We ran HSE06+SOC on electron carriers in C14H28N2O12Zn in P-1, no. 2 (remark: The electrons are so heavy that they may hop rather than move in bands, which the calculation assumes) and found that its highest power factor over relaxation time (300 K) is 1.1 ×10¹⁰ W/(m K² s), its highest power factor over relaxation time (600 K) is 0.63 ×10¹⁰ W/(m K² s) and its highest power factor over relaxation time (900 K) is 0.43 ×10¹⁰ W/(m K² s). When positive charge carriers (holes) in SrZnAsF in P4/nmm, no. 129 is calculated with r2SCAN+SOC (remark: The undoped crystal's own electrons and holes change the coefficient by 10 μV/K or more up to 10¹⁸ per cm³ at 900 K, and the second set's often at heavier doping and lower temperature too. Those values hang on the gap, and on giving electrons and holes the same relaxation time. r2SCAN usually makes a gap too narrow. HSE06 gives these bands a gap of 1.42 eV), the highest power factor over relaxation time (with a coefficient of at least 100 microvolt per K, 300 K) is 17 ×10¹⁰ W/(m K² s). When electron carriers in NaCl-type cadmium sulphide is calculated with HSE06+SOC, the highest power factor over relaxation time (300 K) is 6.4 ×10¹⁰ W/(m K² s), the highest power factor over relaxation time (600 K) is 18 ×10¹⁰ W/(m K² s) and the highest power factor over relaxation time (900 K) is 32 ×10¹⁰ W/(m K² s). When electron carriers in MgAl2GeN4 in I-42m, no. 121 is calculated with r2SCAN+SOC, the highest power factor over relaxation time (300 K) is 8.3 ×10¹⁰ W/(m K² s), the highest power factor over relaxation time (600 K) is 27 ×10¹⁰ W/(m K² s) and the highest power factor over relaxation time (900 K) is 51 ×10¹⁰ W/(m K² s). We ran HSE06+SOC on electrons in rhombohedral BaBiO3 in R-3 and found that its highest power factor over relaxation time (with a coefficient of at least 100 microvolt per K, 600 K) is 20 ×10¹⁰ W/(m K² s). We ran r2SCAN+SOC on electrons in ScGaAl2O6 in C2/c and found that its highest power factor over relaxation time (with a coefficient of at least 100 microvolt per K, 300 K) is 2.9 ×10¹⁰ W/(m K² s). When electrons in Sr3ZnPtO6 in R-3c is calculated with HSE06+SOC, the highest power factor over relaxation time (300 K) is 14 ×10¹⁰ W/(m K² s), the highest power factor over relaxation time (600 K) is 22 ×10¹⁰ W/(m K² s) and the highest power factor over relaxation time (900 K) is 25 ×10¹⁰ W/(m K² s). When positive charge carriers (holes) in barium monoaluminate in P6322, no. 182 is calculated with HSE06+SOC, the highest power factor over relaxation time (300 K) is 25 ×10¹⁰ W/(m K² s) and the highest power factor over relaxation time (600 K) is 29 ×10¹⁰ W/(m K² s).